DFT results

According to DFT (PBEsol), Lu2NiSi3 (P-6m2, #187) has a unit-cell volume (Z = 1) of 101.8 Å³.

According to SOGGA, Sc3CdIr4Rh4Al4 (P-43m) has a cell volume V (Z = 1) of 233.1 Å³ and a volume per atom of 14.57 Å³.

At the DFT (PBEsol) level, SrMg4S2O3 (Cm, #8) shows a volume of the conventional unit cell of 317.5 Å³ and a number of atoms in the cell of 20.

According to rVV10, In2CdSnO4 (P4mm, #99) has a unit cell volume (Z = 1) of 145.0 Å³ and a volume per atom of 18.12 Å³.

At the DFT (r2SCAN) level, VCrGaN (Pnma, #62) shows a volume of the conventional unit cell (16 atoms) of 186.9 Å³.

According to SCAN, antifluorite Li2Se (Fm-3m, #225) has a cell volume (12 atoms) of 215.4 Å³.

According to LAK, BaNi3Cu2 (P6/mmm, #191) has a cell volume V (6 atoms) of 98.11 Å³.

At the optB88-vdW level, tetragonal SrHfO3 (I4/mcm) shows a unit cell volume (20 atoms) of 273.1 Å³.

According to PET-OMat-S (machine-learned potential), Rb3WO3F3 (R3) has a volume of the conventional unit cell (hexagonal axes) of 604.4 Å³ and a number of atoms in the cell of 30.

According to DFT (PBEsol), Fe7GaAl4 (P-3m1, #164) has a volume of the unit cell (Z = 1) of 142.8 Å³.

At the CHGNet 0.3.0+D3(BJ) (machine-learned potential) level, ZrSnS4 (P2/m) shows a volume of the conventional unit cell (Z = 1) of 132.0 Å³ and a volume per atom of 22.00 Å³.

At the DFT (r2SCAN) level, pyrite-type RuTe2 shows a unit cell volume (Z = 4) of 266.8 Å³ and a volume per atom of 22.23 Å³.